Simulation summary

Formula, Symmetry, Method, Result
CdBaS₂, Pnma, r²SCAN, conventional cell volume (Z = 4) 437.1 Å³
Fe₄LaCaGe₄, P4/mmm, SevenNet-0 (machine-learned potential), unit cell volume 175.5 Å³; number of atoms in the cell 10; volume per atom 17.55 Å³
Be₇MgSi₈N₁₆, P1, HSE, conventional cell volume 274.2 Å³; number of atoms in the cell 32
K2MgSnS4, I-42m, PBE0-1/3, cell volume 402.9 Å³; number of formula units Z 2; volume per atom 25.18 Å³